Computed values

Within r2SCAN+U, CrSnSbO6 (space group P42nm) is found to have a shear elastic modulus of 110 GPa, an elastic modulus (E) of 283 GPa, a negative ratio of transverse to axial strain of 0.28, a calculated density of 6.38 g/cm3, a hydrostatic bulk modulus of 214 GPa and an A^U of 1.5. Cu3O2F2 (space group P21/c) was studied in r²SCAN, where its shear elastic modulus equals 33.6 GPa, its elastic modulus (E) equals 90.3 GPa, its negative ratio of transverse to axial strain equals 0.34, its calculated density equals 5.43 g/cm3, its hydrostatic bulk modulus equals 93.3 GPa and its A^U equals 0.29. Within r²SCAN, ThNi2Si2 (space group I4/mmm) is found to have a shear elastic modulus of 82 GPa and an elastic modulus (E) of 210 GPa. ScIrIn (space group P-62m) was studied in r²SCAN, where its shear elastic modulus equals 47.2 GPa, its elastic modulus (E) equals 127 GPa, its negative ratio of transverse to axial strain equals 0.34, its calculated density equals 10.5 g/cm3, its hydrostatic bulk modulus equals 131 GPa and its A^U equals 0.28. Within r²SCAN, Zr6NiBi2 (space group P-62m) is found to have a shear elastic modulus of 60 GPa and an elastic modulus (E) of 154 GPa. MgIn2O4 (space group R3m) was studied in r²SCAN, where its shear elastic modulus equals 50 GPa and its elastic modulus (E) equals 134 GPa. Within PBEsol, La2FeRh4B4 (space group Fmmm) is found to have a shear elastic modulus of 101 GPa and an elastic modulus (E) of 258 GPa. Within r²SCAN, SrCaPb (space group Pnma) is found to have a shear elastic modulus of 20.4 GPa, an elastic modulus (E) of 50.0 GPa, a negative ratio of transverse to axial strain of 0.22, a calculated density of 5.19 g/cm3, a hydrostatic bulk modulus of 29.9 GPa and an A^U of 0.22. Ca6AuZn (space group I4/mmm) was studied in r²SCAN, where its shear elastic modulus equals 14.9 GPa, its elastic modulus (E) equals 37.5 GPa, its negative ratio of transverse to axial strain equals 0.26, its calculated density equals 3.18 g/cm3, its hydrostatic bulk modulus equals 26.0 GPa and its A^U equals 0.19. MgIn5Ga (space group P4/mmm) was studied in r²SCAN, where its shear elastic modulus equals 6.8 GPa, its elastic modulus (E) equals 19.5 GPa, its negative ratio of transverse to axial strain equals 0.43, its calculated density equals 6.39 g/cm3, its hydrostatic bulk modulus equals 43.3 GPa and its A^U equals 1.9. Within r²SCAN, W4CoNiB4 (space group Pmmm) is found to have a shear elastic modulus of 221 GPa and an elastic modulus (E) of 549 GPa. Within r2SCAN+rVV10, Sr3Mg2Cu2Sb4 (space group P-3m1) is found to have a shear elastic modulus of 34.7 GPa, an elastic modulus (E) of 84.3 GPa, a negative ratio of transverse to axial strain of 0.21, a calculated density of 5.09 g/cm3, a hydrostatic bulk modulus of 48.3 GPa and an A^U of 0.15. Within r²SCAN, glaserite-type K3ScV2O8 is found to have a shear elastic modulus of 33.8 GPa, an elastic modulus (E) of 84.5 GPa, a negative ratio of transverse to axial strain of 0.25, a calculated density of 3.06 g/cm3, a hydrostatic bulk modulus of 54.8 GPa and an A^U of 1.5. Within r²SCAN, Mn2Ru(CN)6 (manganese(II) hexacyanoruthenate(II)) (space group P-31m) is found to have a shear elastic modulus of 29.1 GPa, an elastic modulus (E) of 76.7 GPa, a negative ratio of transverse to axial strain of 0.32, a calculated density of 2.88 g/cm3, a hydrostatic bulk modulus of 65.7 GPa and an A^U of 1.6. Pt4Cd3In (space group I4/mmm) was studied in r2SCAN+rVV10, where its shear elastic modulus equals 61 GPa and its elastic modulus (E) equals 163 GPa. Within r²SCAN, SmOs4B4 (space group P42/n) is found to have a shear elastic modulus of 104 GPa, an elastic modulus (E) of 277 GPa, a negative ratio of transverse to axial strain of 0.33, a calculated density of 13.9 g/cm3, a hydrostatic bulk modulus of 273 GPa and an A^U of 0.82. Within r²SCAN, Ag3Zn2Al2 (space group P-1) is found to have a shear elastic modulus of 34.1 GPa, an elastic modulus (E) of 91.7 GPa, a negative ratio of transverse to axial strain of 0.35, a calculated density of 7.57 g/cm3, a hydrostatic bulk modulus of 98.3 GPa and an A^U of 0.87. V6NiGa (space group Pm-3) was studied in r²SCAN, where its shear elastic modulus equals 92.2 GPa, its elastic modulus (E) equals 239 GPa, its negative ratio of transverse to axial strain equals 0.30, its calculated density equals 6.96 g/cm3, its hydrostatic bulk modulus equals 194 GPa and its A^U equals 0.24. TiNb2Mn (space group I4/mmm) was studied in r²SCAN, where its shear elastic modulus equals 51.2 GPa, its elastic modulus (E) equals 140 GPa, its negative ratio of transverse to axial strain equals 0.37, its calculated density equals 7.61 g/cm3, its hydrostatic bulk modulus equals 174 GPa and its A^U equals 1.2. Within r²SCAN, Fe4CoSi (space group P4/mmm) is found to have a shear elastic modulus of 102 GPa and an elastic modulus (E) of 261 GPa. Within r²SCAN, Sr7Y6SF30 (space group R-3) is found to have a shear elastic modulus of 47.0 GPa, an elastic modulus (E) of 121 GPa, a negative ratio of transverse to axial strain of 0.29, a calculated density of 4.90 g/cm3, a hydrostatic bulk modulus of 93.8 GPa and an A^U of 0.15. Within r²SCAN, argyrodite Ag7PSe6 is found to have a shear elastic modulus of 13.4 GPa, an elastic modulus (E) of 36.4 GPa, a negative ratio of transverse to axial strain of 0.36, a calculated density of 6.59 g/cm3, a hydrostatic bulk modulus of 42.4 GPa and an A^U of 0.10. Within r²SCAN, NbNiRh (space group Amm2) is found to have a shear elastic modulus of 63.5 GPa, an elastic modulus (E) of 174 GPa, a negative ratio of transverse to axial strain of 0.37, a calculated density of 10 g/cm3, a hydrostatic bulk modulus of 227 GPa and an A^U of 1.9. Within r2SCAN+U, Na2Cu5Ge4O14 (space group P-1) is found to have a shear elastic modulus of 32 GPa and an elastic modulus (E) of 81 GPa. Cd2Sn2As3N (space group C2) was studied in r²SCAN, where its shear elastic modulus equals 28 GPa and its elastic modulus (E) equals 73 GPa. Within r²SCAN, HfGaAl6 (space group Cmmm) is found to have a shear elastic modulus of 47.1 GPa, an elastic modulus (E) of 121 GPa, a negative ratio of transverse to axial strain of 0.28, a calculated density of 5.07 g/cm3, a hydrostatic bulk modulus of 92.7 GPa and an A^U of 1.4. CaMgPd2In4 (space group Amm2) was studied in r²SCAN, where its shear elastic modulus equals 26.9 GPa, its elastic modulus (E) equals 72.0 GPa, its negative ratio of transverse to axial strain equals 0.34, its calculated density equals 7.04 g/cm3, its hydrostatic bulk modulus equals 73.0 GPa and its A^U equals 0.67. PrTi2Al20 (space group Fd-3m) was studied in r²SCAN, where its shear elastic modulus equals 63.9 GPa, its elastic modulus (E) equals 156 GPa, its negative ratio of transverse to axial strain equals 0.22, its calculated density equals 3.29 g/cm3, its hydrostatic bulk modulus equals 93.4 GPa and its A^U equals 0.10. NaSr2MgRe2O9 (space group P4/mmm) was studied in r²SCAN, where its shear elastic modulus equals 89 GPa and its elastic modulus (E) equals 224 GPa. Within r²SCAN, ScFe6Sn6 (space group P6/mmm) is found to have a shear elastic modulus of 65.3 GPa, an elastic modulus (E) of 163 GPa, a negative ratio of transverse to axial strain of 0.25, a calculated density of 8.16 g/cm3, a hydrostatic bulk modulus of 107 GPa and an A^U of 0.34. Within r²SCAN, CaAs2 (space group I4122) is found to have a shear elastic modulus of 4 GPa and an elastic modulus (E) of 11 GPa. Within r²SCAN, La2Ir4GaP3 (space group P-4m2) is found to have a shear elastic modulus of 67.5 GPa, an elastic modulus (E) of 180 GPa, a negative ratio of transverse to axial strain of 0.33, a calculated density of 11.6 g/cm3, a hydrostatic bulk modulus of 181 GPa and an A^U of 0.64.